[r²SCAN+rVV10] TiN(100) [Fm-3m]/Ir(100) [Fm-3m]: ideal work of separation (W_sep) = 3.23 J m⁻², minimum distance across the interface d_min = 2.15 Å, Φ(TiN) − Φ(Ir) = -2.91 eV
[r²SCAN] Rb3InH6 (Fm-3m) (remark: without LO-TO splitting): highest Γ-point phonon frequency = 1482 1/cm